{"formula": "monoclinic AgAsO4", "sg": "C2/c", "xc": "r2SCAN+U", "κ_L along a at room temperature (BTE, r2SCAN+U) [W/m-K]": 13.26, "b-axis lattice thermal conductivity κ_l at room temperature from Boltzmann transport theory at the r²SCAN+U level [W/m-K]": 4.40, "κ_L along c at room temperature (r2SCAN+U, phonon BTE) [W/m-K]": 10.47, "maximum directional κ_L at room temperature from the r2SCAN+U phonon Boltzmann transport equation [W/m-K]": 13.69, "MFP above which phonons contribute half of κ_L at room temperature from the Boltzmann transport equation with r²SCAN+U [nm]": 41.0, "orientation-averaged κ_ph at room temperature with all elements monoisotopic (Boltzmann transport, r2SCAN with a Hubbard U correction) [W/m-K]": 9.30}